Simulation summary

Q: What does LDA give for Ni₂Pd₂Si (space group Cmmm, no. 65) (1 + 1 superlattice)?
A: The optical reflectance for 589 nm light is 56.80 %, the index of refraction at 589 nm is 2.531, the absorption index k at 589 nm is 3.311, the index of refraction at 193 nm is 1.258 and the absorption index k at 193 nm is 1.697.

Task: estimate the HSE06 result for UIBrF (space group R3m, no. 160).
Answer: computed minimum direct band gap 2.28 eV

Task: estimate the r2SCAN result for ZrPt6Cu (space group P4/mmm) (at 16 GPa).
Answer: DOS near EF (about ±0.2 eV) 0.769 states/eV per atom

Task: estimate the r2SCAN+U result for inverse spinel nickel(II) aluminate (space group P4₁22, no. 91) (at 300 K).
Answer: κL along a 36 W/(m·K), lattice thermal conductivity along the b axis 36 W/(m·K) and κL along c 38 W/(m·K)